Simulation summary

Within r²SCAN, O7Rb6Ti2 (space group #14) is found to have a unit cell volume (30 atoms) of 637.5 Å³ and a volume per atom of 21.25 Å³.
Within PBE+U, I3MnO9 (space group #4) is found to have a unit cell volume (26 atoms) of 410.8 Å³.
tetragonal chromium monoboride (space group #141) was studied in r²SCAN, where its unit cell volume (16 atoms) equals 131.5 Å³ and its volume per atom equals 8.217 Å³.
Within PET-OMat-S (machine-learned potential), AgAu2Pd4 (space group #15) is found to have a unit cell volume (28 atoms) of 457.6 Å³ and a volume per atom of 16.34 Å³.